First-principles data

We ran r2SCAN shifted to the HSE06 gap on strontium lutetium oxide (SrLu<sub>2</sub>O<sub>4</sub>) (space group Pnma) and found that its refractive index n<sub>a</sub> at 589 nm is 1.94, its RI at 589 nm (along b) is 1.98 and its refractive index n in the crystallographic c direction at λ = 589 nm is 1.96.
When cobalt gallium vanadium selenide (CoGaV<sub>3</sub>Se<sub>8</sub>) (space group R3m) is calculated with r2SCAN shifted to the HSE06 gap, the RI at 589 nm (polarization ⊥ c) is 4.00 and the refractive index n in the crystallographic c direction at λ = 589 nm is 3.93.
We ran r2SCAN+rVV10 shifted to the HSE06 gap on Be1 Cl6 Ge1 Rb2 (space group R3m) and found that its RI at 589 nm (polarization ⊥ c) is 1.78 and its refractive index n in the crystallographic c direction at λ = 589 nm is 1.73.
We ran r2SCAN shifted to the HSE06 gap on Mg4SnS6 (space group Cc) and found that its RI at 589 nm (vibration direction 21° from a) is 2.19, its RI at 589 nm (along b) is 2.20 and its RI at 589 nm (38° from the c axis) is 2.30.
When RbAlTi3O8 (space group Cm) is calculated with r2SCAN shifted to the HSE06 gap, the n (λ = 589 nm, E nearly ⊥ bc) is 2.12, the RI at 589 nm (9° from the c axis) is 2.15 and the RI at 589 nm (along b) is 2.27.
We ran r2SCAN+rVV10 shifted to the HSE06 gap on Br4 Cl2 Fr2 Po1 (space group I4/mmm) and found that its RI at 589 nm (polarization ⊥ c) is 2.22 and its refractive index n in the crystallographic c direction at λ = 589 nm is 2.05.